Computed values

Calculations on MnRu3 in Imm2 with DFT (r2SCAN) yield a mean Bader basin volume (Mn) of 10.2 Å³ and a mean Bader basin volume (Ru) of 14.5 Å³.

With DFT (r2SCAN), we obtain for niobium monoboride in Pnma, No. 62 a mean Bader basin volume (Nb) of 13.0 Å³ and a mean Bader basin volume (B) of 9.9 Å³.

Calculations on RbLi2H3 in I4/mmm, No. 139 with DFT (r2SCAN) yield a mean Bader basin volume (Rb) of 25.7 Å³, a mean Bader basin volume (Li) of 3.8 Å³ and a mean Bader basin volume (H) of 15.4 Å³.

With r2SCAN+rVV10, we obtain for FrRb2Ag3P2 in R-3m, No. 166 a mean Bader basin volume (Fr) of 40.7 Å³, a mean Bader basin volume (Rb) of 26.7 Å³, a mean Bader basin volume (Ag) of 24.7 Å³ and a mean Bader basin volume (P) of 31.5 Å³.

Calculations on Am6ZrO12 in R-3, No. 148 with DFT (r2SCAN) yield a mean Bader basin volume (Am) of 17.1 Å³, a mean Bader basin volume (Zr) of 10.4 Å³ and a mean Bader basin volume (O) of 13.7 Å³.

Calculations on KNaIn2Br4 in P2/m with r2SCAN+rVV10 yield a mean Bader basin volume (K) of 20.6 Å³, a mean Bader basin volume (Na) of 10.4 Å³, a mean Bader basin volume (In) of 31.8 Å³ and a mean Bader basin volume (Br) of 42.2 Å³.

Calculations on CrSeCl in P3m1, No. 156 with r2SCAN+rVV10 yield a mean Bader basin volume (Cr) of 10.2 Å³, a mean Bader basin volume (Se) of 28.5 Å³ and a mean Bader basin volume (Cl) of 25.6 Å³.

Calculations on BiAl2Te4 in I4/m, No. 87 with r2SCAN+rVV10 yield a mean Bader basin volume (Bi) of 36.6 Å³, a mean Bader basin volume (Al) of 8.2 Å³ and a mean Bader basin volume (Te) of 44.6 Å³.

Calculations on In6SnCl8 in R-3, No. 148 with r2SCAN+rVV10 yield a mean Bader basin volume (In) of 31.9 Å³, a mean Bader basin volume (Sn) of 20.8 Å³ and a mean Bader basin volume (Cl) of 30.8 Å³.

With r2SCAN+rVV10, we obtain for Fr2USe4 in I4/mmm a mean Bader basin volume (Fr) of 44.2 Å³, a mean Bader basin volume (U) of 18.7 Å³ and a mean Bader basin volume (Se) of 38.1 Å³.

Calculations on ZnSnF4 in C2/c, No. 15 with DFT (r2SCAN) yield a mean Bader basin volume (Zn) of 8.7 Å³, a mean Bader basin volume (Sn) of 23.7 Å³ and a mean Bader basin volume (F) of 15.5 Å³.

With DFT (r2SCAN), we obtain for CaLaPdSi2 in C2/m, No. 12 a mean Bader basin volume (Ca) of 14.7 Å³, a mean Bader basin volume (La) of 22.6 Å³, a mean Bader basin volume (Pd) of 24.5 Å³ and a mean Bader basin volume (Si) of 26.5 Å³.

Calculations on YNi2Cu in R-3m, No. 166 with DFT (r2SCAN) yield a mean Bader basin volume (Y) of 15.8 Å³, a mean Bader basin volume (Ni) of 16.2 Å³ and a mean Bader basin volume (Cu) of 15.6 Å³.

Calculations on FePdPt2 in P4/mmm, No. 123 with DFT (r2SCAN) yield a mean Bader basin volume (Fe) of 9.6 Å³, a mean Bader basin volume (Pd) of 14.4 Å³ and a mean Bader basin volume (Pt) of 17.0 Å³.

With r2SCAN+rVV10, we obtain for C12H12AgN3O3S in P-1, No. 2 a mean Bader basin volume (Ag) of 21.6 Å³, a mean Bader basin volume (C) of 9.9 Å³, a mean Bader basin volume (O) of 15.9 Å³, a mean Bader basin volume (N) of 11.2 Å³, a mean Bader basin volume (H) of 6.0 Å³ and a mean Bader basin volume (S) of 23.1 Å³.

With r2SCAN+U+rVV10, we obtain for Tl3Mn2SnCl9 in P-3m1, No. 164 a mean Bader basin volume (Tl) of 33.8 Å³, a mean Bader basin volume (Mn) of 10.8 Å³, a mean Bader basin volume (Sn) of 20.6 Å³ and a mean Bader basin volume (Cl) of 29.8 Å³.